Simulation summary

Formula	Space group	Method	Result
Ni15Sc6Si7	No. 166	r²SCAN	volume of the unit cell (hexagonal axes) 2187 Å³; number of atoms in the cell 168
O4TiV	No. 65	PBE	volume of the unit cell (12 atoms) 124.6 Å³; volume per atom 10.38 Å³
AgPb7Sn8Te16	No. 1	HSEsol	volume of the unit cell 1017 Å³; number of atoms in the cell 32; volume per atom 31.77 Å³
spinel MgO4Rh2	-	AM05	volume of the unit cell 624.5 Å³; number of formula units Z 8
FIrO47Si23	No. 38	r2SCAN0	volume of the unit cell (144 atoms) 1119 Å³
Br5ITl2V	No. 44	r2SCAN+U+rVV10	volume of the unit cell (Z = 2) 550.6 Å³
Si6VW2	No. 71	r²SCAN	volume of the unit cell 236.7 Å³; number of atoms in the cell 18
N3TaW2	No. 155	PET-OMAD-S (machine-learned potential)	volume of the unit cell (hexagonal axes) 185.2 Å³; number of atoms in the cell 18; volume per atom 10.29 Å³
9R perovskite barium metasilicate	-	HSE06	volume of the unit cell (hexagonal axes, 45 atoms) 528.7 Å³; volume per atom 11.75 Å³
As2Ga4PSb	No. 82	PBEsol	volume of the unit cell 373.2 Å³; number of formula units Z 2
Y2Mg3Sb4	P-3m1	r²SCAN	volume of the unit cell (18 atoms) 529.2 Å³
Cs4Hg2PbSn	Amm2	r²SCAN	volume of the unit cell 757.4 Å³; number of atoms in the cell 16; volume per atom 47.34 Å³
BiCs2Tl	No. 11	r2SCAN+rVV10	volume of the unit cell (8 atoms) 397.8 Å³; volume per atom 49.72 Å³
GaSr2Zn2	No. 15	r²SCAN	volume of the unit cell 514.2 Å³; number of formula units Z 4
ZnSO4 (zinc(II) sulfate)	No. 63	r2SCAN+U	volume of the unit cell 266.2 Å³; number of formula units Z 4; volume per atom 11.09 Å³
LiZnGe	P63mc	PBE+D3(BJ)	volume of the unit cell 94.09 Å³; number of atoms in the cell 6; volume per atom 15.68 Å³
Cl6MgRbSb	No. 216	r2SCAN+rVV10	volume of the unit cell 1073 Å³; number of formula units Z 4; volume per atom 29.80 Å³
BiN2F5	Immm	HSE06+D3(BJ)	volume of the unit cell 292.3 Å³; number of atoms in the cell 16
HfNb5N6	R32	PET-MAD-S 1.6 (machine-learned potential)	volume of the unit cell (hexagonal axes, Z = 3) 389.4 Å³
CoThCl6	C2/c	r2SCAN+U+rVV10	volume of the unit cell (32 atoms) 798.7 Å³; volume per atom 24.96 Å³
Ti3NbAl4	C2	PBEsol	volume of the unit cell 257.4 Å³; number of formula units Z 2
AgAsSe2	No. 166	MS2	volume of the unit cell (hexagonal axes) 249.7 Å³; number of atoms in the cell 12
infinite-layer CaCuO2	-	r²SCAN	volume of the unit cell (4 atoms) 46.56 Å³
AlAu2Zr	No. 225	PBEsol	volume of the unit cell (Z = 4) 283.5 Å³
Al8BeO16Zn3	No. 115	r²SCAN	volume of the unit cell 255.1 Å³; number of formula units Z 1; volume per atom 9.110 Å³
P3Re2RuZn2	No. 62	r2SCAN+rVV10	volume of the unit cell (Z = 4) 437.8 Å³
O8Ru3W	No. 71	PET-OMAD-S (machine-learned potential)	volume of the unit cell 255.0 Å³; number of formula units Z 2; volume per atom 10.63 Å³
As2B5Bi2Sb	No. 160	PBEsol	volume of the unit cell (hexagonal axes, 30 atoms) 510.5 Å³; volume per atom 17.02 Å³
N5Ta4Ti	No. 187	HISS	volume of the unit cell 103.8 Å³; number of formula units Z 1; volume per atom 10.38 Å³
AlInN3Sc	No. 156	MACE-MPA-0+D3(BJ) (machine-learned potential)	volume of the unit cell 64.35 Å³; number of formula units Z 1
AsNaZn	No. 129	PBEsol	volume of the unit cell 119.7 Å³; number of formula units Z 2; volume per atom 19.96 Å³
C2NbTa	No. 123	r²SCAN	volume of the unit cell 45.18 Å³; number of formula units Z 1